At the DFT (r2SCAN) level, the MnNi5(010) surface (Cmmm) (terminated by 2 Ni, with MnNi beneath) shows a moment within spheres of topmost atoms (Ni) of 0.89 μB and a moment within spheres of topmost atoms (Mn) of 3.51 μB.